First-principles data

We ran r2SCAN+U ΔSCF, scaled to measurement on Al₅Gd₃O₁₂ garnet and found that its estimated lowest 4f→5d absorption energy of Ce³⁺ is 2.50 eV.